Calculated properties

tetragonal In2MnZrTe4 in I-42m by revPBE -> net moment 0.00 μB per formula unit
rock-salt CaSe in Fm-3m by HSEsol -> net moment 0.00 μB per formula unit
orthorhombic NaHg in Cmmm by r2SCAN meta-GGA -> total magnetic moment per formula unit 0.00 μB
orthorhombic RuNbO4 in Cmmm by DFT-LDA -> total magnetic moment 0.71 μB/formula unit
tetragonal FeSn2Ge in P42/mnm by r2SCAN meta-GGA -> magnetic moment 2.54 μB/formula unit
cubic FeGa in Pm-3m by MS-PBEl -> net moment 2.05 μB per formula unit
trigonal Ta3VCr7Al in P3m1 by r2SCAN meta-GGA -> total magnetic moment 0.00 μB/formula unit
MnPtSe4 in P2/m by LDA (VWN)+U (remark: other calculations of this phase find no net moment) -> net magnetic moment 3.24 μB/formula unit
Mn5Ge in Cmmm by revTPSS -> net moment 0.00 μB/formula unit
tetragonal Sr2CoTeSe5 in I-4m2 by r2SCAN meta-GGA -> net moment 0.00 μB/formula unit
cubic K3TaSe4 in I-43m by r²SCAN+rVV10 -> total spin moment per formula unit 0.00 μB
trigonal AuReO4 in P3121 by r2SCAN meta-GGA -> net magnetic moment 0.00 μB/formula unit
monoclinic HfV2SnS8 in P2/m by rVV10 (remark: another spin order may be lower) -> total spin moment per formula unit 1.77 μB
trigonal SbTe5 in P-3m1 by r²SCAN+D4 -> net magnetic moment per formula unit 0.00 μB
triclinic Mn2FeMoO6 in P1 by r²SCAN+U -> magnetic moment per formula unit 0.00 μB
Sc3AlN4 in Pmn21 by r2SCAN meta-GGA -> magnetic moment 0.00 μB per formula unit
monoclinic La2MgFeO6 in P21/c by GGA-PBE -> magnetic moment per formula unit 4.0 μB
LiCu2NbS4 in I-4 by r2SCAN meta-GGA -> net moment per formula unit 0.00 μB
monoclinic Ag2HgP8 in P21/c by r2SCAN meta-GGA -> magnetic moment per formula unit 0.00 μB
tetragonal Ba2Mg3CdAs4 in P-4m2 by HSE06+D3 -> net moment per formula unit 0.00 μB
tetragonal Pd5PbSb in P4/mmm by r2SCAN meta-GGA -> net magnetic moment 0.00 μB per formula unit
CrPd5Au6 in Immm by r2SCAN meta-GGA (remark: not the ground state) -> net magnetic moment 4.25 μB/formula unit
Pt6HgIn5 in P-6m2 by r²SCAN+rVV10 -> magnetic moment per formula unit 0.00 μB
Nb5VMn4 in P4/mmm by r2SCAN meta-GGA -> total magnetic moment per formula unit 0.00 μB